DFT results

crystal, space group, method, result
Mg5Si, #11, r2SCAN, E_f -0.03 eV per atom
Pd5Si2, #15, r2SCAN, resistivity temperature coefficient α at 300 K 0.35 % per K; specific electrical resistance at 77 K 5.6 uOhm cm; electrical resistivity ρ at 300 K of a 8 nm wire oriented along the most favourable of the three axes 51 uOhm cm; electronic mean free path λ at T = 300 K weighted by contribution to the current 7.4 nm; τ_Drude (300 K) 11 fs; electronic thermal conductivity κ_e at 300 K estimated using the Wiedemann-Franz law 26 W/mK
CaAg2ZnIn, #44, r2SCAN, L* value 90; color coordinate a* -5; yellowness (b*) 11; chroma C* 12
ZnAl2S4, #164, HSE06+D3, E_f -1.04 eV per atom